DFT results

crystal; symmetry; functional; result; experiment
BaSrNH; P6_3mc, #186; r2SCAN+rVV10; atomic volume 20.9 Å3/atom; -
K3CrO4; I-42m, #121; r2SCAN+U; "theoretical density 2.66 g cm⁻³; E_compound − E_competing phases 61 meV atom⁻¹"; -
VCl3; Fddd; r2SCAN+U+rVV10; net magnetic moment μ 0.50 μ_B/atom; -
Cs2SrPbSn3; Pmn21; r2SCAN; atomic volume 43.2 Å3/atom; -
Eu2AlSiO6; P4/mmm, #123; r2SCAN; "E_compound − E_competing phases 29 meV atom⁻¹; DOS at the Fermi level 0.87 per eV per atom"; -
rocksalt MgO; -; PBEsol on HSE06 bands + spin-orbit coupling; one-third of the trace of the electron mobility tensor at 300 K 303.1 cm²/Vs; electron mobility = 10 cm²/(V s) (rocksalt, 300 K, Hall mobility)
Rb2OsNbO6; P6_3mc, #186; r2SCAN; "largest atomic magnetic moment 1.21 μ_B; μ_0M 0.00 T; energy of the lowest non-ferromagnetic order relative to the ferromagnetic state -73 meV per magnetic atom"; -
BaSiN2; Cmce; r2SCAN+rVV10; net magnetic moment μ 0.00 μ_B/atom; -